PbSe (Cmcm), two-dimensional structure, 4-layer by rev-vdW-DF2 → cleavage energy 0.44 J/m2
GaSe (P-6m2), two-dimensional structure, 4-layer by SevenNet-0+D3(BJ) (machine-learned potential) → cleavage energy 0.32 J/m2
PdSeO3 (P2_1/m), two-dimensional structure, 1 ML by SevenNet-0 (machine-learned potential) (remark: doubtful: it includes the strain energy of another functional's geometry) → cleavage energy 0.12 J/m2
ordered Sn0.5Ge0.5Se2 (P2/m), two-dimensional structure, 1 ML by vdW-DF-cx → cleavage energy 0.32 J/m2
HfTe2 (P-3m1), sheet, 5 layers by rev-vdW-DF2 → cleavage energy 0.38 J/m2
MgPbO2 (P4mm), two-dimensional structure, 2-layer by DFT (LDA) → cleavage energy 0.29 J/m2
HfSnSe4 (P2/m), two-dimensional structure, 1 ML by PBE+D3(BJ) → cleavage energy 0.38 J/m2
W3S4Se2 (Cm), two-dimensional structure, 1 ML by PBE+D3(BJ) → cleavage energy 0.57 J/m2
ZrSnS4 (P2/m), sheet, 1 layer by PBE+D3(BJ) → cleavage energy 0.35 J/m2
ordered WSe1.5Te0.5 (P2_1/m), two-dimensional structure, 1 ML by PET-MAD-S 1.6+D3(BJ) (machine-learned potential) → cleavage energy 0.41 J/m2
VSn2S2Se4 (C2/m), two-dimensional structure, 2-layer by PBE+D3(BJ) (remark: doubtful: the cells may differ in a second way, such as a distortion that only some of them made, so their differences needn't come from the stated change) → cleavage energy 0.40 J/m2
BiSb3Se2Te4 (Cm), two-dimensional structure, 1 ML by PET-MAD-S 1.6+D3(BJ) (machine-learned potential) → cleavage energy 0.35 J/m2
BiTaSe4 (P2/m), two-dimensional structure, 1 ML by PBE+D3(BJ) → cleavage energy 0.44 J/m2
YBiI6 (R3), two-dimensional structure, 2-layer by PBE+D3(BJ) → cleavage energy 0.21 J/m2
ordered Sn0.5Ge0.5Se (P2_1/m), two-dimensional structure, 1 ML by DFT (LDA) → cleavage energy 0.43 J/m2
WS2 (P6_3/mmc), two-dimensional structure, 1 ML by DFT (LDA) → cleavage energy 0.34 J/m2
GeSb2Te4 (R3m), two-dimensional structure, 1 ML by rVV10 → cleavage energy 0.47 J/m2
ScGeBiTe4 (R3m), two-dimensional structure, 1 ML by r2SCAN+rVV10 → cleavage energy 0.38 J/m2
Bi4Sb2Te9 (C2/m), two-dimensional structure, 2-layer by PET-MAD-S 1.6+D3(BJ) (machine-learned potential) → cleavage energy 0.33 J/m2
TiPtSe2Te2 (Cm), two-dimensional structure, 1 ML by r2SCAN+D3(BJ) → cleavage energy 0.41 J/m2
In2GaSe4 (P3m1), sheet, 1 layer by PBE+D3(BJ) → cleavage energy 0.32 J/m2
ordered In0.5Ga0.5Se (Pm), two-dimensional structure, 1 ML by CHGNet 0.3.0+D3(BJ) (machine-learned potential) → cleavage energy 0.38 J/m2
GaS (P-6m2), two-dimensional structure, 1 ML by SevenNet-0+D3(BJ) (machine-learned potential) → cleavage energy 0.30 J/m2
Hf2N2ClBr (R3m), two-dimensional structure, 1 ML by PBE+D3(BJ) → cleavage energy 0.30 J/m2